At the PBEsol+DMFT level, trigonal Pb2Pd2LaCa (space group P-3m1) shows a Sommerfeld parameter γ of 6.858 mJ/(mol K²).

According to r2SCAN+U, CoBO3 (space group R-3c) has a phonon contribution to the entropy (T = 50 K) of 0.5 J/(mol K), a phonon contribution to the entropy (T = 100 K) of 5.0 J/(mol K), a phonon contribution to the entropy (T = 200 K) of 25.5 J/(mol K), a phonon contribution to the entropy (T = 298 K) of 49.0 J/(mol K), a phonon contribution to the entropy (T = 600 K) of 110.0 J/(mol K) and a phonon contribution to the entropy (T = 1000 K) of 166.0 J/(mol K).

According to r2SCAN, rhombohedral Ni17Ca2 (space group R-3m) has an energy above the convex hull of 14 meV per atom, a cohesive energy (E_coh) of 4.42 eV/atom, a DOS at the Fermi level of 0.94 per eV per atom, a band-structure Sommerfeld coefficient γ_band of 42.2 mJ/(mol K²) and a ρ of 7.62 g/cm3.

According to PBEsol, monoclinic ordered Ga0.4Al0.6P (space group C2) has a minimum optical phonon frequency ω_min at the Γ point (imaginary modes negative) of 115.7 cm-1, an α_V/3 (300 K) of 3.500 ppm/°C, a Grüneisen constant γ at 300 K of 0.526, an isobaric heat capacity at 300 K of 42.28 J/(mol K) and an entropy (298.15 K) of 46.44 J/(mol K).

According to r2SCAN, rhombohedral PdMgO3 (space group R3c) has a heat capacity at constant volume (50 K) of 5.5 J/(mol K), a heat capacity at constant volume (100 K) of 25.0 J/(mol K), a heat capacity at constant volume (200 K) of 66.0 J/(mol K), a heat capacity at constant volume (298 K) of 90.0 J/(mol K), a heat capacity at constant volume (600 K) of 114.0 J/(mol K) and a heat capacity at constant volume (1000 K) of 120.5 J/(mol K).

According to r2SCAN, CaRh2B2 (space group Fddd) has a phonon contribution to the entropy (T = 50 K) of 7.0 J/(mol K), a phonon contribution to the entropy (T = 100 K) of 29.5 J/(mol K), a phonon contribution to the entropy (T = 200 K) of 76.0 J/(mol K), a phonon contribution to the entropy (T = 298 K) of 113.0 J/(mol K), a phonon contribution to the entropy (T = 600 K) of 190.0 J/(mol K) and a phonon contribution to the entropy (T = 1000 K) of 251.0 J/(mol K).

At the r2SCAN level, tetragonal Al2MgY3 (space group P4/mmm) shows an energy above the convex hull of 28 meV per atom, a cohesive energy (E_coh) of 3.89 eV/atom, a DOS at the Fermi level of 0.50 per eV per atom, a band-structure Sommerfeld coefficient γ_band of 7.08 mJ/(mol K²) and a ρ of 3.87 g/cm3.

At the r2SCAN+rVV10 level, tetragonal ordered Mg0.5Zn0.5Se (space group P-4m2) shows an average atomic volume at 300 K of 24.38 Å^3/atom, a ρ(300 K) of 4.22 g/cm3, a static bulk modulus B_0 of 58 GPa, a bulk modulus at 0 K of 58 GPa, a bulk modulus at 300 K of 57 GPa and a heat capacity at constant pressure (T = 300 K) of 46.6 J/(mol K).

According to PET-OMAD-S (machine-learned potential), monoclinic SrCN2 (space group C2/m) has an α_V/3 (300 K) of 11.16 ppm/°C, a Grüneisen constant γ at 300 K of 1.103, an isobaric heat capacity at 300 K of 71.44 J/(mol K) and an entropy (298.15 K) of 87.12 J/(mol K).

According to r2SCAN, tetragonal Pt6Rh2Nb (space group P42/mnm) has an energy above the convex hull of 0.0 meV per atom, a cohesive energy (E_coh) of 6.12 eV/atom, a DOS at the Fermi level of 0.96 per eV per atom, a band-structure Sommerfeld coefficient γ_band of 20.25 mJ/(mol K²), a ρ of 17.99 g/cm3 and a formation enthalpy with spin-orbit coupling of -0.391 eV/atom.

According to r2SCAN, monoclinic AgPd4Sb (space group C2/m) has an energy above the convex hull of 59 meV per atom, a cohesive energy (E_coh) of 3.89 eV/atom, a DOS at the Fermi level of 0.40 per eV per atom, a band-structure Sommerfeld coefficient γ_band of 5.70 mJ/(mol K²), a ρ of 11.22 g/cm3 and a formation enthalpy with spin-orbit coupling of -0.247 eV/atom.

At the r2SCAN+rVV10, harmonic level, tetragonal Ga3CuAs2Te2 (space group P-4m2) shows an ω_max (r2SCAN) of 272 cm-1, a r2SCAN vibrational entropy at 298 K of 287.2 J/(mol K), a frequency of the leading phonon instability in r²SCAN (negative, 0 if no mode is unstable) of 0 cm-1, a r2SCAN rms vibrational amplitude of Te per Cartesian direction at 0 K of 0.0378 Å, a r2SCAN Te-projected mean phonon frequency ⟨ω⟩ of 126 cm-1 and a Te-sublattice mean force constant at the r2SCAN level of 148 N/m.

At the r2SCAN level, Y4AuSe2S (space group P2/m) shows an energy above the convex hull of 30 meV per atom, a cohesive energy (E_coh) of 5.29 eV/atom, a DOS at the Fermi level of 0.54 per eV per atom, a band-structure Sommerfeld coefficient γ_band of 10.16 mJ/(mol K²), a ρ of 6.42 g/cm3 and a formation enthalpy with spin-orbit coupling of -1.823 eV/atom.

At the r2SCAN level, TiBe (space group Pm-3m) shows an energy above the convex hull of 27 meV per atom, a cohesive energy (E_coh) of 4.40 eV/atom, a DOS at the Fermi level of 0.24 per eV per atom, a band-structure Sommerfeld coefficient γ_band of 1.12 mJ/(mol K²) and a ρ of 3.76 g/cm3.

At the PBEsol+DMFT level, CoAl6Ge2 (space group P-62m) (P-62m order with 50% unlike pairs) shows a Sommerfeld parameter γ of 4.401 mJ/(mol K²).

At the r2SCAN level, TiCu3Ga (space group Cmcm) shows an energy above the convex hull of 41 meV per atom, a cohesive energy (E_coh) of 4.03 eV/atom, a DOS at the Fermi level of 0.38 per eV per atom, a band-structure Sommerfeld coefficient γ_band of 4.45 mJ/(mol K²) and a ρ of 7.91 g/cm3.